film of Ta2Se3 (10-1) on SrCaSi (100)
functional: r2SCAN+rVV10
minimum interfacial distance: 2.97 Å
potential step due to the interface dipole: 2.26 eV

film of NbAs (001) on Ti3Al (10-10)
functional: r2SCAN+rVV10
minimum interfacial distance: 2.44 Å
contact potential difference: 0.723 eV